DFT results

DFT-r2SCAN predicts that rhombohedral BaSrAsBr [R3m] has a volume of the conventional unit cell (hexagonal axes) of 432.6 Å³, a number of atoms in the cell of 12 and a volume per atom of 36.05 Å³.

DFT-r2SCAN gives orthorhombic Zr3N3SF [Cmcm] a unit-cell volume of 486.1 Å³, a number of formula units Z of 4 and a volume per atom of 15.19 Å³.